Simulation summary

| Crystal | Space group | Theory | Result |
|---|---|---|---|
| Au<sub>5</sub>Ca<sub>6</sub>P | Cmmm, #65 | r2SCAN meta-GGA | mean Bader charge (Ca) 1.40 e; mean Bader charge (Au) -1.32 e; mean Bader charge (P) -1.79 e |
| Ag2CoI4 | I-42m | r2SCAN+U+rVV10 | mean Bader charge (Ag) 0.33 e; mean Bader charge (Co) 0.88 e; mean Bader charge (I) -0.39 e |
| Rh3Zn4 | R-3 | r2SCAN meta-GGA | mean Bader charge (Rh) -0.54 e; mean Bader charge (Zn) 0.40 e |
| Co<sub>2</sub>Sc<sub>2</sub>Zn<sub>15</sub> | R-3m, #166 | r2SCAN meta-GGA | mean Bader charge (Sc) 1.55 e; mean Bader charge (Co) -0.20 e; mean Bader charge (Zn) -0.18 e |
| LiMgPdSn-type AlCoFeV | - | r2SCAN meta-GGA | mean Bader charge (V) 0.97 e; mean Bader charge (Fe) -1.34 e; mean Bader charge (Co) -1.43 e; mean Bader charge (Al) 1.80 e |
| ClFSeTl<sub>4</sub> | P2<sub>1</sub>/m, #11 | r2SCAN+rVV10 | mean Bader charge (Tl) 0.62 e; mean Bader charge (Se) -0.93 e; mean Bader charge (Cl) -0.75 e; mean Bader charge (F) -0.79 e |
| Ca<sub>4</sub>MgZn<sub>5</sub> | P4/mmm, #123 | r2SCAN meta-GGA | mean Bader charge (Ca) 1.29 e; mean Bader charge (Mg) 1.44 e; mean Bader charge (Zn) -1.32 e |
| IrYZr | P-62m, #189 | r2SCAN meta-GGA | mean Bader charge (Y) 1.61 e; mean Bader charge (Zr) 1.24 e; mean Bader charge (Ir) -2.85 e |
| Ga<sub>5</sub>NpPt | P4/mmm, #123 | r2SCAN meta-GGA | mean Bader charge (Np) 1.17 e; mean Bader charge (Pt) -1.43 e; mean Bader charge (Ga) 0.05 e |
| Ba<sub>4</sub>I<sub>2</sub>SnTe | P2/m, #10 | r2SCAN+rVV10 | mean Bader charge (Ba) 1.31 e; mean Bader charge (Sn) -2.09 e; mean Bader charge (Te) -1.44 e; mean Bader charge (I) -0.86 e |
| CaZnIn4 | Cmcm | r2SCAN meta-GGA | mean Bader charge (Ca) 1.37 e; mean Bader charge (Zn) -0.32 e; mean Bader charge (In) -0.26 e |
| SrAg2SnSe2S2 | C2 | r2SCAN+rVV10 | mean Bader charge (Ag) 0.33 e; mean Bader charge (Sr) 1.59 e; mean Bader charge (Sn) 1.43 e; mean Bader charge (Se) -0.85 e; mean Bader charge (S) -0.99 e |
| Ga<sub>3</sub>GeNb<sub>2</sub> | C2/m, #12 | r2SCAN meta-GGA | mean Bader charge (Nb) 0.76 e; mean Bader charge (Ga) -0.20 e; mean Bader charge (Ge) -0.92 e |
| Cr<sub>3</sub>Zr | R-3m, #166 | r2SCAN meta-GGA | mean Bader charge (Zr) 1.20 e; mean Bader charge (Cr) -0.40 e |
| CuNiRuSi | F-43m, #216 | r2SCAN meta-GGA | mean Bader charge (Ni) -0.09 e; mean Bader charge (Ru) -0.66 e; mean Bader charge (Cu) 0.17 e; mean Bader charge (Si) 0.58 e |
| Ag3ZnAl4 | Immm | r2SCAN meta-GGA | mean Bader charge (Ag) -1.28 e; mean Bader charge (Zn) 0.21 e; mean Bader charge (Al) 0.91 e |
| Br<sub>5</sub>Fr<sub>3</sub>Zn | I4/mcm, #140 | r2SCAN+rVV10 | mean Bader charge (Fr) 0.85 e; mean Bader charge (Zn) 1.01 e; mean Bader charge (Br) -0.71 e |
| Bi<sub>3</sub>Pt | Im-3, #204 | r2SCAN+rVV10 | mean Bader charge (Pt) -0.85 e; mean Bader charge (Bi) 0.28 e |
| AuY | Pnma, #62 | r2SCAN meta-GGA | mean Bader charge (Y) 1.73 e; mean Bader charge (Au) -1.73 e |
| CuLaMg<sub>4</sub> | Pmma, #51 | r2SCAN meta-GGA | mean Bader charge (La) 1.01 e; mean Bader charge (Mg) 0.68 e; mean Bader charge (Cu) -3.73 e |
| BaLaMnO<sub>6</sub>Sn | Cm, #8 | r2SCAN+U | mean Bader charge (Ba) 1.56 e; mean Bader charge (La) 2.16 e; mean Bader charge (Mn) 1.84 e; mean Bader charge (Sn) 2.52 e; mean Bader charge (O) -1.35 e |
| Ba<sub>3</sub>In<sub>2</sub>O<sub>9</sub>Os | Immm, #71 | r2SCAN meta-GGA | mean Bader charge (Ba) 1.59 e; mean Bader charge (In) 1.98 e; mean Bader charge (Os) 2.53 e; mean Bader charge (O) -1.25 e |
| EuSrTe<sub>2</sub> | R-3m, #166 | r2SCAN+rVV10 | mean Bader charge (Sr) 1.47 e; mean Bader charge (Eu) 1.41 e; mean Bader charge (Te) -1.44 e |
| B<sub>4</sub>Fe<sub>3</sub> | Immm, #71 | r2SCAN meta-GGA | mean Bader charge (Fe) 0.58 e; mean Bader charge (B) -0.44 e |
| Al<sub>2</sub>PdPtSr | P4/nmm, #129 | r2SCAN meta-GGA | mean Bader charge (Sr) 1.41 e; mean Bader charge (Pd) -1.67 e; mean Bader charge (Pt) -3.07 e; mean Bader charge (Al) 1.67 e |
| CClNaO<sub>2</sub> | C2/m, #12 | r2SCAN meta-GGA | mean Bader charge (Na) 0.89 e; mean Bader charge (C) 2.40 e; mean Bader charge (O) -1.22 e; mean Bader charge (Cl) -0.86 e |
| SrGa2Al | Pnma | r2SCAN meta-GGA | mean Bader charge (Sr) 1.36 e; mean Bader charge (Ga) -1.15 e; mean Bader charge (Al) 0.94 e |
| Cu<sub>2</sub>Mn<sub>3</sub>NiO<sub>24</sub>P<sub>6</sub> | P1, #1 | r2SCAN+U | mean Bader charge (Cu) 1.39 e; mean Bader charge (Ni) 1.47 e; mean Bader charge (Mn) 2.14 e; mean Bader charge (P) 3.89 e; mean Bader charge (O) -1.42 e |
| Al<sub>3</sub>GaIr<sub>2</sub>Sc<sub>2</sub> | Cm, #8 | r2SCAN meta-GGA | mean Bader charge (Sc) 1.62 e; mean Bader charge (Ir) -3.63 e; mean Bader charge (Ga) -0.22 e; mean Bader charge (Al) 1.41 e |
| Fe<sub>9</sub>ScW<sub>2</sub> | R-3m, #166 | r2SCAN meta-GGA | mean Bader charge (Sc) 1.61 e; mean Bader charge (W) 0.22 e; mean Bader charge (Fe) -0.23 e |
| Pu2Zn17 | R-3m | r2SCAN meta-GGA | mean Bader charge (Pu) 1.26 e; mean Bader charge (Zn) -0.15 e |
| Ag<sub>11</sub>In<sub>9</sub> | P2/m, #10 | r2SCAN meta-GGA | mean Bader charge (Ag) -0.27 e; mean Bader charge (In) 0.33 e |